Simulation summary

DFT (r2SCAN) predicts that Sc2Ru12Si7 [P-6] has an interband imaginary permittivity ε″ at 0.5 eV of 112, an interband imaginary permittivity ε″ at 0.75 eV of 63, an interband imaginary permittivity ε″ at 1 eV of 45, an interband imaginary permittivity ε″ at 1.25 eV of 33, an interband imaginary permittivity ε″ at 1.5 eV of 26 and an interband imaginary permittivity ε″ at 2 eV of 24.
DFT (r2SCAN) predicts that tetragonal B2 Co2 Er1 [No. 139] has an interband imaginary permittivity ε″ at 0.5 eV of 17, an interband imaginary permittivity ε″ at 0.75 eV of 21, an interband imaginary permittivity ε″ at 1 eV of 31, an interband imaginary permittivity ε″ at 1.25 eV of 23, an interband imaginary permittivity ε″ at 1.5 eV of 17 and an interband imaginary permittivity ε″ at 2 eV of 16.
DFT (r2SCAN) predicts that orthorhombic B2 Cu1 Rh3 [No. 72] has an interband imaginary permittivity ε″ at 3 eV of 13 and an interband imaginary permittivity ε″ at 5 eV of 9.4.
DFT (r2SCAN) predicts that tetragonal Gd2 Ge2 Mg1 [No. 127] has an interband imaginary permittivity ε″ at 0.5 eV of 21, an interband imaginary permittivity ε″ at 0.75 eV of 18, an interband imaginary permittivity ε″ at 1 eV of 17, an interband imaginary permittivity ε″ at 1.25 eV of 15, an interband imaginary permittivity ε″ at 1.5 eV of 16 and an interband imaginary permittivity ε″ at 2 eV of 18.
DFT (r2SCAN) predicts that Mg2Au4GaSn [R-3m] has an interband imaginary permittivity ε″ at 0.5 eV of 76, an interband imaginary permittivity ε″ at 0.75 eV of 73, an interband imaginary permittivity ε″ at 1 eV of 68, an interband imaginary permittivity ε″ at 1.25 eV of 65, an interband imaginary permittivity ε″ at 1.5 eV of 47 and an interband imaginary permittivity ε″ at 2 eV of 26.
DFT (r2SCAN) gives tetragonal ordered Hf3In0.75Al0.25 [No. 123] an interband imaginary permittivity ε″ at 0.5 eV of 58, an interband imaginary permittivity ε″ at 0.75 eV of 55, an interband imaginary permittivity ε″ at 1 eV of 56, an interband imaginary permittivity ε″ at 1.25 eV of 43, an interband imaginary permittivity ε″ at 1.5 eV of 31 and an interband imaginary permittivity ε″ at 2 eV of 23.
DFT (r2SCAN) predicts that hexagonal Rh1 Sc6 Te2 [No. 189] has an interband imaginary permittivity ε″ at 0.5 eV of 59, an interband imaginary permittivity ε″ at 0.75 eV of 38, an interband imaginary permittivity ε″ at 1 eV of 30, an interband imaginary permittivity ε″ at 1.25 eV of 28, an interband imaginary permittivity ε″ at 1.5 eV of 22 and an interband imaginary permittivity ε″ at 2 eV of 13.
DFT (r2SCAN) gives orthorhombic Ag5 Sc6 Zn1 [No. 71] an interband imaginary permittivity ε″ at 3 eV of 8.1 and an interband imaginary permittivity ε″ at 5 eV of 6.7.
DFT (r2SCAN) predicts that rhombohedral Mg4 Ni1 Pd3 [No. 166] has an interband imaginary permittivity ε″ at 3 eV of 8.4 and an interband imaginary permittivity ε″ at 5 eV of 3.8.
DFT (r2SCAN) gives cubic Al7 Hf1 [No. 225] an interband imaginary permittivity ε″ at 0.5 eV of 206, an interband imaginary permittivity ε″ at 0.75 eV of 98, an interband imaginary permittivity ε″ at 1 eV of 82, an interband imaginary permittivity ε″ at 1.25 eV of 52, an interband imaginary permittivity ε″ at 1.5 eV of 37 and an interband imaginary permittivity ε″ at 2 eV of 18.
DFT (r2SCAN) gives tetragonal Ni1 Pd3 [No. 139] an interband imaginary permittivity ε″ at 0.5 eV of 107, an interband imaginary permittivity ε″ at 0.75 eV of 65, an interband imaginary permittivity ε″ at 1 eV of 47, an interband imaginary permittivity ε″ at 1.25 eV of 37, an interband imaginary permittivity ε″ at 1.5 eV of 30 and an interband imaginary permittivity ε″ at 2 eV of 17.
DFT (r2SCAN) predicts that cubic Cu3 Sn1 [No. 221] has an interband imaginary permittivity ε″ at 0.5 eV of 14, an interband imaginary permittivity ε″ at 0.75 eV of 17, an interband imaginary permittivity ε″ at 1 eV of 32, an interband imaginary permittivity ε″ at 1.25 eV of 31, an interband imaginary permittivity ε″ at 1.5 eV of 23 and an interband imaginary permittivity ε″ at 2 eV of 8.5.
DFT (r2SCAN) gives orthorhombic Au1 Ta5 [No. 65] an interband imaginary permittivity ε″ at 3 eV of 15 and an interband imaginary permittivity ε″ at 5 eV of 12.
DFT (r2SCAN) predicts that BaIr6Ga12 [R-3m] has an interband imaginary permittivity ε″ at 0.5 eV of 51, an interband imaginary permittivity ε″ at 0.75 eV of 35, an interband imaginary permittivity ε″ at 1 eV of 30, an interband imaginary permittivity ε″ at 1.25 eV of 22, an interband imaginary permittivity ε″ at 1.5 eV of 13 and an interband imaginary permittivity ε″ at 2 eV of 17.
DFT (r2SCAN) gives tetragonal Au1 Mg3 Y4 [No. 123] an interband imaginary permittivity ε″ at 3 eV of 9.3 and an interband imaginary permittivity ε″ at 5 eV of 5.4.
r2SCAN+rVV10 gives La6SbSe5 [C2/m] an interband imaginary permittivity ε″ at 3 eV of 3.2 and an interband imaginary permittivity ε″ at 5 eV of 6.7.